Computed values

- BaLaAuTeSe2 (Cmcm), Te vacancy: DD-RSH-CAM (remark: further charges may be stable) (2+/0) charge transition level above the VBM 0.49 eV, (2+/0) charge transition level below the CBM 1.44 eV